DFT results

rhombohedral CdCl2 [No. 166] / WC (remark: doubtful: it includes the strain energy of another functional's geometry) / E_f: -1.12 eV atom⁻¹; vs measured: formation enthalpy = -391.5 kJ/mol (298 K)
tetragonal KBiNi2O4 [No. 123] / r²SCAN+rVV10 / E_f: -1.16 eV atom⁻¹
monoclinic W16O43Cl10 [No. 3] / r2SCAN / E_f: -2.09 eV atom⁻¹
hexagonal ordered Hf0.5Zr0.5N [No. 187] / PBEsol / E_f: -1.87 eV atom⁻¹
B11 TiAu [No. 129] / BLYP+SOC (remark: doubtful: it includes the strain energy of another functional's geometry) / E_f: -0.39 eV atom⁻¹
hexagonal HfNi2Be3 [No. 191], non-spin-polarized / r2SCAN / E_f: -0.45 eV atom⁻¹
rhombohedral Sc2Se3 [No. 148] / r2SCAN / E_f: -1.95 eV atom⁻¹
rhombohedral Ra3BaPt2 [No. 160] / r2SCAN / E_f: -0.66 eV atom⁻¹